Computed values

Q: What does DFT-r2SCAN give for AuCr4V5 (P4/mmm)?
A: The ε2^inter(3 eV) is 28 and the ε2^inter(5 eV) is 8.7.

Task: estimate the r2SCAN + SOC result for p-type carriers in MgLi2Br4 (Cmmm).
Answer: 300 K Seebeck coefficient when doped to 1e+18 carriers per cubic centimeter 655 μV/K, 300 K Seebeck coefficient when doped to 1e+19 carriers per cubic centimeter 457 μV/K, 300 K Seebeck coefficient when doped to 1e+20 carriers per cubic centimeter 265 μV/K and 300 K Seebeck coefficient when doped to 1e+21 carriers per cubic centimeter 102 μV/K